Calculated properties

crystal; symmetry; method; result
L12 CrPt3; -; r2SCAN; "volume of the unit cell 59.28 Å³; number of atoms in the cell 4; volume per atom 14.82 Å³"
V3Si2O8; P21/c; r2SCAN+rVV10; "unit cell volume 280.5 Å³; number of atoms in the cell 26"
Ta16InSe7; P4mm; r2SCAN+rVV10; "cell volume V 446.4 Å³; number of atoms in the cell 24; volume per atom 18.60 Å³"
FrAuPo2; P4/mbm; r2SCAN+rVV10; "conventional cell volume (Z = 2) 329.8 Å³; volume per atom 41.23 Å³"
Ruddlesden-Popper Eu2TiO4; -; r2SCAN; unit cell volume (Z = 2) 185.9 Å³
Gd2Ni2Cu; Immm; r2SCAN; "unit cell volume 179.8 Å³; number of atoms in the cell 10; volume per atom 17.98 Å³"
Cs2MgHgBr6; Fm-3m; r2SCAN+rVV10; "volume of the conventional unit cell 1296 Å³; number of formula units Z 4"
Ag3BiTe3; R-3; r2SCAN+rVV10; cell volume (hexagonal axes, 42 atoms) 1170 Å³
Zr3Rh2NiGa3; P-62m; r2SCAN; unit cell volume (9 atoms) 148.1 Å³
(H3O)AsO3; P21; r2SCAN; "cell volume V 202.1 Å³; number of formula units Z 2"
CaLaGa4; F-43m; r2SCAN+SOC; "volume of the conventional unit cell 505.0 Å³; number of formula units Z 4"
GeSe (germanium monoselenide); Cmcm; r2SCAN+rVV10; "conventional cell volume (8 atoms) 181.7 Å³; volume per atom 22.71 Å³"